Calculated properties

Crystal  Space group  Method  Result
Cd6Na12Te11  Cm, monoclinic  r²SCAN+rVV10  volume of the unit cell (58 atoms) 1798 Å³
Cs2I5Cl  R-3m  DFT (r2SCAN)  volume of the unit cell (hexagonal axes) 1120 Å³; number of formula units Z 3; volume per atom 46.69 Å³
CoCu3Hf4  Pmm2, orthorhombic  DFT (r2SCAN)  volume of the unit cell (Z = 1) 131.9 Å³
WNbC2  P-6m2  PET-OMAD-S (machine-learned potential)  unit cell volume (4 atoms) 43.16 Å³; volume per atom 10.79 Å³
Ag2LaY3  P4/mmm, tetragonal  PBEsol+SOC  unit cell volume 157.8 Å³; number of atoms in the cell 6
NbTi3Zn2  P4/mmm, tetragonal  hybrid DFT (HSE06)  cell volume V (Z = 1) 97.52 Å³
O2Sc3Sn  P63/mmc, hexagonal  SevenNet-l3i5 (machine-learned potential)  volume of the conventional unit cell (Z = 2) 187.4 Å³
Dy4Te3S4  C2/m  r²SCAN+D4  unit cell volume (Z = 2) 602.4 Å³; volume per atom 27.38 Å³
CsCl-type CuY  -  DFT (LDA)  cell volume V 38.62 Å³; number of atoms in the cell 2
L10 FePt  P4/mmm, tetragonal  DFT (r2SCAN)  unit cell volume (2 atoms) 27.82 Å³
O6SrTeZr  P312, trigonal  DFT (r2SCAN)  unit-cell volume 133.8 Å³; number of atoms in the cell 9
Au2Cd2InSn  P-4m2, tetragonal  DFT (r2SCAN)  volume of the conventional unit cell 139.9 Å³; number of formula units Z 1; volume per atom 23.32 Å³
Cd2Zn3O5  P4/mmm  DFT (r2SCAN)  cell volume 118.2 Å³; number of atoms in the cell 10; volume per atom 11.82 Å³
P3Te4Zr5  P-3m1, trigonal  r²SCAN+rVV10  unit cell volume (Z = 1) 288.7 Å³
BrK  Pm-3m, cubic  LAK  unit cell volume 62.23 Å³; number of formula units Z 1; volume per atom 31.12 Å³
F6He2SrTi  Fm-3m, cubic  r²SCAN+D3(BJ)  unit cell volume (40 atoms) 626.3 Å³; volume per atom 15.66 Å³